Simulation summary

Compound & Symmetry & Theory & Remark & Result \\
\hline
Al₅P₄As & I4̄ & DFT-LDA & - & unit-cell volume 411.9 Å³; number of formula units Z 2 \\
TmCuB₅O₁₀ & Ibam & r²SCAN & - & unit cell volume 658.2 Å³; number of atoms in the cell 68 \\
CuZn₃BS₅ & P1 & HSEsol & - & unit-cell volume (Z = 1) 169.7 Å³ \\
Cd₂SSe & Pmn2₁ & Stillinger-Weber (force field) & - & unit cell volume (8 atoms) 209.8 Å³; volume per atom 26.23 Å³ \\
Ba₂ZrTiO₆ & Amm2 & rigid-ion Morse (force field) & doubtful & volume of the unit cell (20 atoms) 277.0 Å³ \\
CaSnSe₃ & Pnma & r2SCAN+D3(BJ) & - & volume of the unit cell 508.8 Å³; number of formula units Z 4 \\
ZnB2O4 & Pc & GGA-PBE & - & unit-cell volume (Z = 2) 121.0 Å³ \\
Li2RuAl & Fm-3m & r²SCAN & - & volume of the conventional unit cell 200.3 Å³; number of atoms in the cell 16 \\
C₁₃H₁₁N₃O₃S & C2 & r2SCAN+rVV10 & - & unit cell volume (124 atoms) 1207 Å³ \\
Sc3Ga2N5 & I4/mmm & optB86b-vdW & - & unit cell volume 214.3 Å³; number of formula units Z 2 \\
KRhPtSb2 & P4/nmm & r²SCAN & - & cell volume V (Z = 2) 256.2 Å³; volume per atom 25.62 Å³ \\
ZrGeSi₂O₈ & C2 & GGA-PBEsol & - & unit cell volume 411.8 Å³; number of formula units Z 2; volume per atom 17.16 Å³ \\
TaTiW₂ & P4/mmm & GGA-PBEsol & - & cell volume V 64.24 Å³; number of atoms in the cell 4 \\
BeHgZn2S3Se & Cm & PET-OMat-S (machine-learned potential) & - & volume of the unit cell (16 atoms) 336.8 Å³; volume per atom 21.05 Å³ \\
AuCuBrI & P3m1 & r²SCAN & - & volume of the unit cell (Z = 1) 112.2 Å³ \\
hcp Rh & - & DFT-LDA & - & unit cell volume (2 atoms) 26.66 Å³ \\